Calculated properties

Crystal; Symmetry; System; Method; Result
Br6GeK2Pb; R3; at 3 GPa; GGA-PBEsol; lowest q = 0 optical phonon frequency ν_opt (minus sign if imaginary) 26.76 cm⁻¹
AuPd2Sr; R-3m; -; GGA-PBEsol; cell volume per atom 22 A^3/atom
Ir3Y5; P63/mcm; -; r²SCAN; worst-axis resistivity scaling figure of merit ρ0 × λ 36.6 ×10⁻¹⁶ Ω m²
CaIrLa; Pnma; -; r²SCAN; cell volume per atom 27 A^3/atom